First-principles data

LiSb$_2$Te$_4$ (R$\bar{3}$m) by r²SCAN+rVV10 → total magnetic moment per formula unit 0.00 μB
Rh3Te8 (R-3) by r²SCAN+rVV10 → total magnetic moment per formula unit 0.00 μB